Calculated properties

1. ordered Hf0.75Zr0.25 in Pm-3m, cubic: rev-vdW-DF2 atomic volume 22 Å³ per atom
2. VRu2Zn in P4/mmm, tetragonal, uniaxial strain ε = -1.5% along [110]: MS-B86bl atomic volume 13 Å³ per atom
3. NiTiSiO5 in Pnma, orthorhombic: r2SCAN+U atomic volume 11 Å³ per atom
4. Cs2MnSnO4 in I-4, tetragonal: r2SCAN+U atomic volume 20 Å³ per atom